First-principles data

TaN [#189] by PBEsol, harmonic, at constant volume => isochoric heat capacity at T = 298 K from harmonic lattice dynamics (DFT-PBEsol) 35.8 J/(mol K); vs lab value: heat capacity 41 J/(mol K) (ε, hexagonal)
VO2F [#6] by r2SCAN+U+rVV10, harmonic => ratio of upper to lower edge of the lowest phonon band gap (r2SCAN+U, 1 if no gap) 1.1, zero-point energy (r2SCAN+U) 73.9 meV/atom, lattice vibrational entropy at 298 K from r²SCAN+U harmonic phonons 75.6 J/(mol K)